First-principles data

Task: estimate the PBE result for Sc10GaO9 (space group R-3m).
Answer: net moment per formula unit 0.00 μB

Task: estimate the PBEsol+SOC result for Fe5Co3 (space group I4/mmm).
Answer: total spin moment 18.32 μB per formula unit